Compound  Symmetry  Method  Reflectance at 450 nm [%]  Reflectance at 550 nm [%]  Reflectance at 633 nm [%]  Reflectance at 650 nm [%]
Ni₅GaB₂  Immm, #71  r2SCAN  48  53  60  62